Calculated properties

- GaBr (Fm-3m): r²SCAN+rVV10 unit cell volume (Z = 4) 237.6 Å³
- Ti2PN (Pbcm): r²SCAN+rVV10 unit cell volume 1025 Å³, number of atoms in the cell 80
- Ni4TaNb3Sb4O24 (P2): r²SCAN+U unit cell volume 405.7 Å³, number of formula units Z 1
- osmium silicide Os2Si3 (Pbcn): r²SCAN unit cell volume 560.4 Å³, number of atoms in the cell 40, volume per atom 14.01 Å³
- intermetallic TiW3 (Immm): r²SCAN unit cell volume 126.5 Å³, number of atoms in the cell 8, volume per atom 15.81 Å³
- lithium zirconium oxide Li2ZrO3 (Cmmm): MACE-MPA-0 (machine-learned potential) unit cell volume 134.6 Å³, number of atoms in the cell 12
- MoReS4 (P-6m2): DFT-LDA unit cell volume (Z = 1) 99.39 Å³
- intermetallic Ta2Co (I4/mcm): r²SCAN+rVV10 unit cell volume (12 atoms) 182.0 Å³
- SmLu3O6 (Ia-3): r²SCAN unit cell volume 1158 Å³, number of formula units Z 8
- Nb2Mo2CN3 (P2/m): PET-MAD-S 1.6 (machine-learned potential) unit cell volume 83.62 Å³, number of formula units Z 1, volume per atom 10.45 Å³
- intermetallic Nb3Zn (Pmm2): GGA-PBEsol unit cell volume (Z = 1) 67.37 Å³
- CsRb3H4Po4 (Imm2): DFT-LDA unit cell volume 768.2 Å³, number of atoms in the cell 24
- potassium manganese oxide K2MnO3 (Cmcm): PBE+U unit cell volume (24 atoms) 383.3 Å³, volume per atom 15.97 Å³
- TiAsSe (C2/m): r²SCAN unit cell volume 216.5 Å³, number of atoms in the cell 12
- cesium sodium phosphide Cs2NaP (P6_3/mmc): SevenNet-0 (machine-learned potential) unit cell volume 303.5 Å³, number of atoms in the cell 8
- Ti4TeS3 (P-6m2): r²SCAN unit cell volume (8 atoms) 130.8 Å³
- α-NaS (P-62m): PET-OMat-S (machine-learned potential) unit cell volume 275.2 Å³, number of atoms in the cell 12
- scotlandite (PbSO3): GGA-PBEsol unit cell volume 144.8 Å³, number of formula units Z 2
- yttrium scandium gallium nitride Y2ScGaN4 (Fmmm): HSE unit cell volume (64 atoms) 801.1 Å³
- barium calcium ruthenium oxide BaCaRu3O10 (Cm): GGA-PBEsol (remark: doubtful) unit cell volume (Z = 2) 394.5 Å³
- intermetallic Sr2AgHgBi2 (P3m1): MACE-MPA-0 (machine-learned potential) unit cell volume (Z = 2) 386.1 Å³
- Hf2TaC2N (P4/nmm): r²SCAN unit cell volume (12 atoms) 140.5 Å³
- intermetallic NiCo5 (P2/m): HSE unit cell volume (Z = 1) 70.86 Å³
- barium tantalum niobium oxide Ba4TaNbO9 (P3c1): MACE-MPA-0 (machine-learned potential) unit cell volume (Z = 2) 544.2 Å³, volume per atom 18.14 Å³
- Zn4S2SeTe (P4/mmm): GGA-PBEsol unit cell volume (8 atoms) 146.9 Å³
- magnesium cadmium selenide MgCdSe2 (I-42d): DFT-LDA unit cell volume 418.1 Å³, number of formula units Z 4
- scandium lutetium oxide ScLuO3 (C2/m): GGA-PBE unit cell volume 245.2 Å³, number of atoms in the cell 20
- Y2FeAl2Ga4 (I4/mmm): MACE-MPA-0 (machine-learned potential) unit cell volume 327.9 Å³, number of formula units Z 2
- intermetallic TaMo3 (P4/mmm): EAM (force field) unit cell volume 64.43 Å³, number of atoms in the cell 4
- Cs2TiPAs (Immm): GGA-PBE unit cell volume (10 atoms) 509.8 Å³
- copper cadmium gallium sulfide CuCdGaS3 (Cc): r²SCAN+rVV10 unit cell volume 489.4 Å³, number of atoms in the cell 24, volume per atom 20.39 Å³
- L10 NiPt (P4/mmm): EAM (force field) unit cell volume 25.22 Å³, number of atoms in the cell 2